First-principles data

| Formula | Space group | Case | Method | Adsorption energy of H2O by r2SCAN [eV] | Adsorption energy of NH3 by r2SCAN [eV] | Adsorption energy of H2O less that of NH3 by r2SCAN [eV] |
|---|---|---|---|---|---|---|
| Cu₁₅O₈ | R3̄m, No. 166 | (101̄1) facet, slab: large | r²SCAN | -0.79 | -1.24 | 0.45 |